Crystal & Symmetry & Functional & Field gradient Vzz (Cs) [×10²¹ V/m²] & Field gradient's asymmetry (Cs) & Quadrupole coupling size (Cs) [MHz] & Highest NQR line (Cs) [MHz] & Field gradient Vzz (Tl) [×10²¹ V/m²] & Field gradient's asymmetry (Tl) \\
\hline
CsTl2Br4 & Cmcm & r²SCAN+rVV10 & 2.26 & 0.15 & 0.187 & 0.040 & -10.0 & 0.68 \\